alpha-tin selenide, +1.2% [100]/[010] shear strain by DD-RSH-CAM → optical absorption threshold at 10 per micron 1.618 eV, reflectance (589 nm) 47.56 %, refractive index at a wavelength of 589 nm 4.910, imaginary part of the refractive index at 589 nm 1.588, refractive index at a wavelength of 193 nm 1.015, imaginary part of the refractive index at 193 nm 2.335 [measured: unstrained SnSe (Pnma): refractive index = 3.8 (at 589 nm)]
Y6ScGaN8 (space group P2/m) by r2SCAN-L → optical absorption threshold at 10 per micron 1.579 eV, reflectance (589 nm) 30.31 %, refractive index at a wavelength of 589 nm 3.183, imaginary part of the refractive index at 589 nm 0.879, refractive index at a wavelength of 193 nm 2.445, imaginary part of the refractive index at 193 nm 1.458
NiTa2O6 (nickel tantalate) (space group P-42_1m) by PBEsol → optical absorption threshold at 10 per micron 2.296 eV, reflectance (589 nm) 22.95 %, refractive index at a wavelength of 589 nm 2.816, imaginary part of the refractive index at 589 nm 0.243, refractive index at a wavelength of 193 nm 1.921, imaginary part of the refractive index at 193 nm 1.354
montroydite (HgO) (space group Pnma), -2.4% uniaxial strain along [010] by r2SCAN+D3(BJ) → optical absorption threshold at 10 per micron 2.803 eV, reflectance (589 nm) 21.43 %, refractive index at a wavelength of 589 nm 2.696, imaginary part of the refractive index at 589 nm 0.254, refractive index at a wavelength of 193 nm 1.844, imaginary part of the refractive index at 193 nm 1.131 [measured: unstrained HgO (Pnma): refractive index = 2.5 (293 K)]
AgVO3 (silver metavanadate) (space group C2/m) by PBEsol → optical absorption threshold at 10 per micron 2.079 eV, imaginary part of the refractive index at 589 nm 0.527, refractive index at a wavelength of 193 nm 1.620
Fr3CsBrCl3 (space group Amm2) by r²SCAN → optical absorption threshold at 10 per micron 5.760 eV, reflectance (589 nm) 5.925 %, refractive index at a wavelength of 589 nm 1.643, imaginary part of the refractive index at 589 nm 0.000, refractive index at a wavelength of 193 nm 2.020, imaginary part of the refractive index at 193 nm 0.324
Ba2AuAlO4 (space group P4/mmm) by SCAN → optical absorption threshold at 10 per micron 3.235 eV, reflectance (589 nm) 16.64 %, refractive index at a wavelength of 589 nm 2.378, imaginary part of the refractive index at 589 nm 0.000, refractive index at a wavelength of 193 nm 2.114, imaginary part of the refractive index at 193 nm 0.655
ilmenite-type zinc metastannate by HSE06 → optical absorption threshold at 10 per micron 4.543 eV, reflectance (589 nm) 10.60 %, refractive index at a wavelength of 589 nm 1.966, imaginary part of the refractive index at 589 nm 0.000, refractive index at a wavelength of 193 nm 2.164, imaginary part of the refractive index at 193 nm 0.415
Y2Ga4AlInN8 (space group Amm2) by r²SCAN → optical absorption threshold at 10 per micron 3.292 eV, reflectance (589 nm) 22.17 %, refractive index at a wavelength of 589 nm 2.773, imaginary part of the refractive index at 589 nm 0.127, refractive index at a wavelength of 193 nm 2.329, imaginary part of the refractive index at 193 nm 1.644
AgGaP2Se4S2 (space group C2) by HSE06+D3 → optical absorption threshold at 10 per micron 3.254 eV, reflectance (589 nm) 23.71 %, refractive index at a wavelength of 589 nm 2.898, imaginary part of the refractive index at 589 nm 0.021, refractive index at a wavelength of 193 nm 2.568, imaginary part of the refractive index at 193 nm 1.872
CdHfF6 (space group Fm-3m) by r2SCANh → optical absorption threshold at 10 per micron 8.713 eV, reflectance (589 nm) 2.527 %, refractive index at a wavelength of 589 nm 1.378, imaginary part of the refractive index at 589 nm 0.000, refractive index at a wavelength of 193 nm 1.474, imaginary part of the refractive index at 193 nm 0.000
Mg2SnSiN4 (space group I-42m), +0.5% uniaxial strain along [001] by HSE06 → optical absorption threshold at 10 per micron 4.727 eV, reflectance (589 nm) 13.38 %, refractive index at a wavelength of 589 nm 2.154, imaginary part of the refractive index at 589 nm 0.000, refractive index at a wavelength of 193 nm 2.454, imaginary part of the refractive index at 193 nm 1.059